Calculated properties

r2SCAN predicts that CaCu5-type YNi₅ has a color coordinate L* of 82, a CIELAB a* of 1, a b* value of 0.00 and a chroma C* of 1. r2SCAN predicts that Fe7 Ge6 Ti4 in #229 has a color coordinate L* of 76, a CIELAB a* of 1, a b* value of 1 and a chroma C* of 2. r2SCAN gives Ba1 Ge2 Zn2 in #139 a color coordinate L* of 77, a CIELAB a* of 2, a b* value of -3 and a chroma C* of 4. r2SCAN predicts that Ga3 Mg2 Ni2 in #12 has a color coordinate L* of 79, a CIELAB a* of 0.00, a b* value of 5 and a chroma C* of 5. r2SCAN predicts that C1 Ru2 Si1 Y1 in #63 has a color coordinate L* of 75, a CIELAB a* of -2, a b* value of 3 and a chroma C* of 4. r2SCAN predicts that F12 Mg3 Na1 Rb4 in #229 has a color coordinate L* of 17, a CIELAB a* of -1, a b* value of -3 and a chroma C* of 4. r2SCAN gives Hf2ZrPt9 in P4/mmm a color coordinate L* of 79, a CIELAB a* of 6, a b* value of -3 and a chroma C* of 6. r2SCAN gives Ca1 Cu2 Ge2 Sr1 in #164 a color coordinate L* of 84, a CIELAB a* of -7, a b* value of 7 and a chroma C* of 10.